DFT results

Within r²SCAN, TiTa₂W₃ (No. 123) is found to have a cell length a of 3.215 Å, a cell parameter along the c axis of 9.590 Å, a D_calc of 16.10 g/cm³ and an average nearest-neighbor distance of 2.775 Å.
Within r²SCAN+rVV10, R-3m CdCl2(0001) on P42/mnm MnF2(100) is found to have a W_sep of 0.216 J m⁻², a minimum atom–atom distance between film and substrate of 2.95 Å and an interface dipole Δ of -0.277 eV.
Within r²SCAN, Sc₂MgN (No. 194) is found to have a maximum magnetic moment on an individual atom of 0.18 μ_B, a saturation magnetisation μ_0M_s of 0.00 T, an abs((N_↑ − N_↓)/(N_↑ + N_↓)) at EF of 0.00 % and an energy by which FM order is favored over the best competing order of -5 meV per magnetic atom.
ScNb₂O₆ (No. 14) was studied in HSE, where its computed single-spin-channel band gap equals 4.38 eV.
V₁₂AlSn₃ (No. 202) was studied in GGA-PBEsol, where its near-Fermi-level density of states (DOS, window half-width ≈ 0.4 eV) equals 1.293 states/eV per atom, its G_VRH equals 27.54 GPa, its aggregate Young's modulus Y (VRH) equals 78.41 GPa, its highest Γ-point phonon frequency of the simulation cell equals 389.6 cm-1, its energy of mixing ΔE_mix (reference states: V₃Sn and V₃Al, both in space group Pm3̄n) equals -10.12 meV atom⁻¹ and its Voigt-Reuss-Hill Poisson ratio ν_VRH equals 0.424.
The (221) surface of CaRh (Pm-3m) was studied in r²SCAN, where its work function equals 2.65 eV.
C35H24N2O14Rh2 (P-1) was studied in r²SCAN+rVV10, where its DOS effective mass md* of the conduction band equals 4.4 mₑ, its effective conduction band density of states (300 K) equals 2.3e+20 cm^-3, its energy difference between the first and second conduction bands equals 0.39 eV, its hole eff. mass equals 2.3 mₑ, its mh* (DOS) equals 6.9 mₑ and its effective density of states in the valence band at room temperature equals 4.5e+20 cm^-3.
Within HSE, Na₂TaVSe₄ (No. 187) is found to have a computed energy band gap of 0.09 eV.
Sc₂AgZn (No. 63) was studied in PET-OMat-S (machine-learned potential), where its bulk modulus equals 75 GPa.
Within BEEF-vdW, cotunnite-type SrH₂ is found to have a ΔEf of -0.57 eV per atom. When it is measured, the formation enthalpy is -42.3 kcal/mol (distorted PbCl2 type).
Te on Si's site next to interstitial H in diamond cubic Si (Fd-3m) was studied in HSE, where its binding energy Eb (Fermi energy at the valence band edge, isolated defects minus complex) equals 0.40 eV, its binding energy Eb (Fermi energy at mid-gap, isolated defects minus complex) equals 1.54 eV, its binding energy Eb (Fermi energy at the conduction band edge, isolated defects minus complex) equals 1.45 eV and its binding energy Eb (neutral defects, isolated defects minus complex) equals 1.95 eV.
Bi substituting for As in Be2SnSiAs4 (I-4) (25% Bi) was studied in GAM, where its computed largest eigenvalue gap in the neighborhood of the Fermi level equals 0.327 eV and its computed HOMO-LUMO energy gap ΔEHL equals 0.327 eV.
Within r²SCAN+rVV10 with HSE06 band edges, a native tellurium interstitial in defect chalcopyrite ZnAl₂Te₄ (under the most favorable growth conditions for the defect) is found to have a formation energy (charge +4, Fermi level at VBM) of 2.09 eV, a formation energy (charge +3, Fermi level at VBM) of 1.50 eV and a formation energy (charge -1, Fermi level at VBM) of 4.67 eV.
Within r²SCAN, NdMnSi (P4/nmm) is found to have a convex hull distance ΔE_hull of 0.0 meV atom⁻¹ and a D_calc of 6.00 g/cm³.
a Fm3̄m ScS (100)/Fm3̄m KF (100) junction was studied in r²SCAN+rVV10 (remark: this method failed a lab check: work of separation), where its W_sep equals 0.602 J m⁻².
Mg2Ir5InB2 (P4/mbm) was studied in r²SCAN, where its nearest-neighbour bond length d(Ir–B) equals 2.15 Å, its nearest-neighbour bond length d(Ir–In) equals 2.71 Å and its nearest-neighbour bond length d(Mg–B) equals 2.73 Å.
Within PBE0, Zr on La's site next to a vacancy of La in hexagonal La2O3 (P-3m1) (remark: the host may rearrange around Zr_La–v_La(0)) is found to have a transition level (0/2-) above Ev of 2.04 eV.
RbIrS₂ (No. 166) was studied in HSE, where its computed minimum direct band gap equals 2.48 eV, its computed band gap with SOC equals 2.31 eV and its computed smallest direct gap including spin–orbit coupling (SOC) equals 2.47 eV.
Ba₂CeRuO₆ (No. 225) was studied in r²SCAN, where its maximum magnetic moment on an individual atom equals 1.15 μ_B, its saturation magnetisation μ_0M_s equals 0.00 T and its energy by which FM order is favored over the best competing order equals -9 meV per magnetic atom.
GeSeF (No. 12) was studied in r²SCAN+rVV10, where its Pugh's ratio B/G equals 1.59, its P-wave velocity VP equals 2.69 km s⁻¹, its shear sound velocity equals 1.58 km s⁻¹, its average elastic wave velocity vm equals 1.75 km s⁻¹, its Debye temperature equals 183 K and its minimum lattice contribution to the thermal conductivity equals 0.40 W/(m K).
ZrMn₃B₂ (No. 191) was studied in r²SCAN, where its DOS at the Fermi level equals 0.42 per eV per atom.
NaPuO(PO₄) (No. 15) was studied in r²SCAN+U, where its convex hull distance ΔE_hull equals 36 meV atom⁻¹ and its D_calc equals 5.41 g/cm³.
Within r²SCAN shifted to the HSE06 gap, Cs₇Au₅O₂ (No. 71) is found to have a static refractive index n(0) of 2.10, a high-frequency dielectric constant ε∞ of 4.41, a real refractive index (589 nm) of 2.26, a long-wavelength birefringence of 0.047, a birefringence Δn at 589 nm of 0.137 and a direct absorption edge (α = 1 μm⁻¹) of 2.50 eV.
Al₃O₃(PO₄) (No. 160) was studied in r²SCAN, where its magnetic moment equals 0.00 μB per atom.